| Compound | Symmetry | System | Functional | Remark | Result |
|---|---|---|---|---|---|
| orthorhombic Ag3PTe4 | Pmn21 | - | r²SCAN+SOC | The undoped crystal's own electrons and holes change the coefficient by 10 μV/K or more up to 10¹⁸ per cm³ at 300 K, up to 10¹⁹ at 600 K and up to 10²⁰ at 900 K, and the second set's often at heavier doping and lower temperature too. Those values hang on the gap, and on giving electrons and holes the same relaxation time. r2SCAN usually makes a gap too narrow. HSE06 gives these bands a gap of 0.52 eV | S_undoped(900 K) with DOS scattering -45 μV K⁻¹ |
| monoclinic Na2Sb4O7 | C2/c | Cl dopant on an O site, on the 8f position with (x, y, z) = (0.21, 0.32, 0.04) | r²SCAN with HSE06 band edges | further charges may be stable | (+1/−1) transition level above the valence band 2.62 eV; (+1/−1) transition level below the conduction band 1.42 eV |
| InGaP2(100) [zincblende (110)]/SiGe(110) interface | - | - | r²SCAN+rVV10 with dielectric-dependent hybrid r²SCAN band edges | not checked against measurements | VBO (film − the substrate) -0.69 eV; CBO (film − the substrate) 0.19 eV |
| ReSi18(NH)9(NH2)N20 | P1 | - | r²SCAN | - | compression modulus 103 GPa |
| orthorhombic Ca3Rh3Zn | Cmcm | - | r²SCAN | - | worst-axis ρ0λ 52.5 ×10⁻¹⁶ Ω m² |
| rhombohedral La2MgPdO6 | R-3 | - | r²SCAN | - | density of states effective mass for electrons 3.7 m₀; effective DOS Nc (T = 300 K) 1.8e+20 per cm³; energy difference between the first and second conduction bands 0.54 eV; hole effective mass 2.9 m₀; mdh* 6.5 m₀; Nv at 300 K 4.1e+20 per cm³ |
| ZnInAlO4 | Cmcm | holes | r²SCAN+SOC | - | thermoelectric power at 600 K and a carrier density of 1e+18 cm⁻³ 722 μV K⁻¹; thermoelectric power at 600 K and a carrier density of 1e+19 cm⁻³ 524 μV K⁻¹; thermoelectric power at 600 K and a carrier density of 1e+20 cm⁻³ 328 μV K⁻¹; thermoelectric power at 600 K and a carrier density of 1e+21 cm⁻³ 154 μV K⁻¹ |
| trigonal Mg2Al2S5 | P-3m1 | - | r²SCAN+rVV10 | - | calculated energy band gap 2.4 eV |
| orthorhombic K8Bi2Se | Immm | - | r²SCAN+rVV10 shifted to the HSE06 gap | - | refractive index na at 589 nm 3.00; refractive index n along [010] at λ = 589 nm 2.88; real part of the refractive index for E ∥ c at 589 nm 2.93 |
| tetragonal Mg3HfPt12 | P4/mmm | - | r²SCAN | - | mean atoms-in-molecules (AIM) basin volume for Mg 4.9 Å^3; mean atoms-in-molecules (AIM) basin volume for Hf 11.1 Å^3; mean atoms-in-molecules (AIM) basin volume for Pt 18.3 Å^3 |
| orthorhombic Na2MgI2Br2 | Cmmm | - | r²SCAN+rVV10 shifted to the HSE06 gap | - | refractive index n (λ → ∞) 1.84; optical dielectric constant 3.37; refractive index at 589 nm 1.88; double refraction at long wavelengths 0.025; double refraction for 589 nm light 0.030; Abbe number 29 |
| rhombohedral AuNi2IO6 | R3 | with the lattice vectors of AgNi2IO6 | PBEsol | doubtful: the cells may be in different spin or electronic states, so their differences needn't come from the stated change | net magnetic moment μ 0.2 μB per atom |
| triclinic C16H11F3O | P-1 | - | HSE06 | - | calculated minimum direct band gap 3.35 eV; calculated band gap with SOC 3.35 eV |
| NaBiIn4S8 | R3m | - | r²SCAN+SOC | - | energy separation of the spin-split valence bands 3 meV; spin-orbit-induced spin splitting in the conduction band 0.00 meV; conduction-band spin-splitting coefficient α 0.05 eV Å |
| hexagonal ordered W0.5Mo0.5Se2 | P-6m2 | neutral vacant Se site, Se-rich chemical potentials, lattice site 2i (2/3, 1/3, 0.37) | r²SCAN+rVV10 | - | energy of formation 3.0 eV |
| CrB-type yttrium monosilicide | Cmcm | (100) in-plane biaxial strain of +1.5% | HSE06 | - | lowest Γ-point phonon frequency excluding acoustic modes (imaginary reported as negative) 152.9 cm⁻¹ |